{"formula": "LiCa2BiO", "sg": "P4/mmm", "xc": "DFT-LDA", "cell volume [Å³]": 96.32, "number of atoms in the cell": 5, "volume per atom [Å³]": 19.26}
{"formula": "AgPdO2", "sg": "Pmmm", "xc": "r2SCAN meta-GGA", "cell volume (Z = 1) [Å³]": 54.57}